Within r2SCAN+rVV10, amorphous Zn56Sn24Ga20 oxide (remark: a learned potential made the glass; this method failed its lab check; its conductivities tend to be low) is found to have an AF thermal conductivity at 100 K of 0.461 W/(m K), an AF thermal conductivity at 150 K of 0.600 W/(m K), an AF thermal conductivity at 200 K of 0.693 W/(m K), an AF thermal conductivity at 250 K of 0.756 W/(m K), an AF thermal conductivity at 400 K of 0.852 W/(m K) and an AF thermal conductivity at 500 K of 0.881 W/(m K). Within DFT-r2SCAN, Hf3Co (Cmcm) is found to have a magnitude of the spin contribution to the cobalt magnetic moment in the presence of SOC of 0.86 μ_B. a vertical WSTe/ZrSSe heterostructure of monolayers was studied in r2SCAN+rVV10 (remark: unreliable, as it has next to no gap), where its binding energy between the layers equals 16.9 meV/Å², its d_int equals 3.67 Å and its interface dipole energy equals -0.686 eV. Within r2SCAN+rVV10, Sr4Cu2O7 (Cmmm) is found to have a calculated minimum direct band gap of 0.75 eV. NbCoSe2 (P-4m2) ((001) plane strained biaxially by +1.2%) was studied in PBEsol+DMFT, where its max. long-lived d moment (PM state) equals 0.489 μ_B, its largest instantaneous d-shell magnetic moment equals 1.712 μ_B and its QP mass enhancement equals 1.620. Within HSE06 + spin-orbit coupling, electrons in lanthanum zinc titanate (P2_1/c) is found to have a thermopower at 900 K for a doping level of 1e+18 cm⁻³ of -821 uV/K, a thermopower at 900 K for a doping level of 1e+19 cm⁻³ of -622 uV/K, a thermopower at 900 K for a doping level of 1e+20 cm⁻³ of -424 uV/K and a thermopower at 900 K for a doping level of 1e+21 cm⁻³ of -228 uV/K. CdGa4Sb4S (R3m) was studied in HSE06 + spin-orbit coupling, where its σ/τ (undoped, 300 K) equals 1.5e-05 ×10¹⁸ per Ω m s, its σ/τ (undoped, 600 K) equals 0.0081 ×10¹⁸ per Ω m s and its σ/τ (undoped, 900 K) equals 0.083 ×10¹⁸ per Ω m s. Ti6IrTe2 (P-62m) was studied in DFT-r2SCAN (remark: metallic, and in good metals electrons carry most of the heat), where its Pugh's ductility index (B/G) equals 2.24, its longitudinal elastic wave velocity (v_l) equals 5.33 km/s, its transverse elastic wave velocity v_t equals 2.82 km/s, its average speed of sound equals 3.15 km/s, its Debye temperature (Θ_D) equals 358 K and its minimum lattice thermal conductivity κ_min equals 0.89 W/(m K). Ba2GaO4 (I4/mmm) was studied in r2SCAN+D4, where its N(E) within ~0.2 eV of E_F equals 1.251 states/eV per atom. MgCdZn2Se4 (I-42m) was studied in r2SCAN+rVV10, where its G equals 21.0 GPa, its Young's modulus of elasticity equals 56.5 GPa, its Poisson ratio (ν) equals 0.34, its ρ_calc equals 4.90 g cm⁻³, its bulk modulus of elasticity equals 59.3 GPa and its A_U equals 0.93. Within HISS+SOC, Hf2WAl2Ga (C2/m) (applied [001]–[010] shear of +2.25%) is found to have a N(E) within ~0.2 eV of E_F of 0.418 states/eV per atom, a strain energy of 2.889 meV atom⁻¹ and a shear stress τ of 2.404 GPa. Within DFT-r2SCAN, NaLi4Cu3F12 (Im-3) is found to have an electric field gradient (EFG) V_zz at fluorine nuclei of 11.8 ×10²¹ V/m² and a fluorine electric field gradient (EFG) asymmetry parameter of 0.20. Within DFT-r2SCAN, a TiPt8/CdSe (0001) Schottky junction is found to have an interface energy of 0.76 J m⁻². C_{Si}-Sb_{Si} in zinc blende SiGe (F-43m) (alloy with ordered site occupancy) was studied in DFT-r2SCAN (remark: C_Si–Sb_Si(+1) can rearrange into a lower defect), where its lowest energy found relative to the nearest-neighbour configuration for defects 5.55 Å apart in charge state +1 equals 0.06 eV. La2RuIr3 (P63/mmc) was studied in DFT-r2SCAN, where its Im ε_inter at ħω = 3 eV equals 21 and its Im ε_inter at ħω = 5 eV equals 10. Within r2SCAN+rVV10, Rb3Ca2I2Cl5 (I4/mmm) is found to have a 4p-projected electron count per Rb site in the occupied bands of 6.0, an occupied Rb 4p band center relative to the valence band maximum of -9.59 eV, a 5p-projected electron count per I site in the occupied bands of 5.7, an occupied I 5p band center relative to the valence band maximum of -0.47 eV, a 3p-projected electron count per Cl site in the occupied bands of 5.8 and an occupied Cl 3p band center relative to the valence band maximum of -2.21 eV. Nb4Mo3Re (Pmmm) was studied in DFT-r2SCAN, where its volume-normalised absorption cross-section of a small spherical particle in water over 400–700 nm equals 11 μm²/μm³ and its volume-normalised absorption cross-section of a small spherical particle in water over 700–1350 nm equals 4.0 μm²/μm³. Within DFT-PBEsol, BaSc2Al2O7 (P6_3/m) (at p = 4.5 GPa) (remark: doubtful) is found to have a harmonic average of the effective mass of holes over crystal directions of 2.326 m_0. C_{O}-F_{O} in bixbyite indium sesquioxide was studied in PBE0, where its (3+/+) CTL above the VBM equals 2.79 eV and its (+/-) CTL above the VBM equals 2.91 eV. Ga4SiSe4 (I-4) was studied in DFT-HSE06, where its calculated minimum direct band gap equals 2.31 eV, its calculated band gap in the presence of spin-orbit coupling equals 2.20 eV, its ρ_calc equals 4.68 g cm⁻³ and its energy relative to competing phases equals 45 meV atom⁻¹. TlBa2YF8 (I-4m2) was studied in DFT-r2SCAN, where its energy above the convex hull equals 61 meV atom⁻¹, its cohesive energy equals 5.31 eV/atom, its ρ_calc equals 5.53 g cm⁻³ and its formation energy with SOC equals -3.851 eV/atom. Bi6ZnO8(SO4)2 (C2) was studied in r2SCAN + spin-orbit coupling, where its magnitude of the valence-band spin splitting equals 5 meV, its spin-splitting energy ΔE (CB) equals 80 meV and its conduction-band spin-splitting constant α equals 0.51 eV Å. AuAsSe (Pca2_1) was studied in r2SCAN + spin-orbit coupling (remark: The undoped crystal's own electrons and holes change the coefficient by 10 μV/K or more up to 10¹⁹ per cm³ at 600 K and up to 10¹⁹ at 900 K, and the second set's often at heavier doping and lower temperature too. Those values, of which some even have their sign reversed, hang on the gap, and on giving electrons and holes the same relaxation time. r2SCAN usually makes a gap too narrow. HSE06 gives these bands a gap of 0.71 eV), where its thermoelectric power of the undoped crystal parallel to the a axis at 300 K equals 145 uV/K, its thermoelectric power of the undoped crystal parallel to the a axis at 600 K equals 149 uV/K, its thermoelectric power of the undoped crystal parallel to the a axis at 900 K equals 158 uV/K, its intrinsic S_bb(300 K) equals -110 uV/K, its intrinsic S_bb(600 K) equals -121 uV/K and its intrinsic S_bb(900 K) equals -143 uV/K. NaTlSn2Se4 (P2/m) was studied in r2SCAN+rVV10, where its N(E_F) with SOC equals 0.40 per eV per atom. Within r2SCAN+U+rVV10, TlIn2CrCl6 (P2_1/c) is found to have an electric field gradient (EFG) V_zz at thallium nuclei of 6.94 ×10²¹ V/m², a thallium electric field gradient (EFG) asymmetry parameter of 0.88, an electric field gradient (EFG) V_zz at indium nuclei of 3.47 ×10²¹ V/m², an indium electric field gradient (EFG) asymmetry parameter of 0.59, a magnitude of the In quadrupole coupling constant of 64.8 MHz and a frequency of the uppermost In NQR line of 10.5 MHz. LaZrIr (P4/nmm) was studied in DFT-r2SCAN, where its lanthanum electric field gradient (EFG) asymmetry parameter equals 0.00, its magnitude of the La quadrupole coupling constant equals 32.5 MHz, its electric field gradient (EFG) V_zz at zirconium nuclei equals 6.10 ×10²¹ V/m² and its zirconium electric field gradient (EFG) asymmetry parameter equals 0.00. SrCo2Ga2 (Fddd) was studied in DFT-PBEsol, where its calculated E_g equals 0.00 eV. C18H4Cl4N4S4 (P-1) (at p = 1.5 GPa) was studied in HSE06+D3, where its calculated direct gap E_g,dir equals 1.969 eV. Electrons in GaSe (P-6m2) was studied in r2SCAN + spin-orbit coupling, where its (S²σ/τ)_max at T = 300 K equals 19 ×10¹⁰ W/(m K² s), its (S²σ/τ)_max at T = 600 K equals 52 ×10¹⁰ W/(m K² s) and its (S²σ/τ)_max at T = 900 K equals 89 ×10¹⁰ W/(m K² s). triclinic tetrathiafulvalene (C6H4S4) (at p = 1.5 GPa) was studied in rVV10 (remark: without LO-TO splitting), where its highest phonon wavenumber at q = 0 (without LO–TO splitting) equals 3156 1/cm. Within DFT-r2SCAN, Cs2Mg(SeO3)2 (R-3m) is found to have an average partial charge on cesium by Bader partitioning of 0.87 e, an average partial charge on magnesium by Bader partitioning of 1.78 e, an average partial charge on selenium by Bader partitioning of 1.97 e and an average partial charge on oxygen by Bader partitioning of -1.24 e. Electrons in MgBe2S3 (Cc) was studied in HSE06 + spin-orbit coupling, where its maximum PF/τ at 300 K with a Seebeck coefficient of at least 100 μV/K in magnitude equals 2.7 ×10¹⁰ W/(m K² s) and its maximum PF/τ at 600 K with a Seebeck coefficient of at least 100 μV/K in magnitude equals 17 ×10¹⁰ W/(m K² s).